Compound; Space group; System; Method; Sommerfeld coefficient γ [mJ/(mol K²)]
Nb7S12; C2/m; freestanding sheet, 1-layer; PBEsol+DMFT; 55.42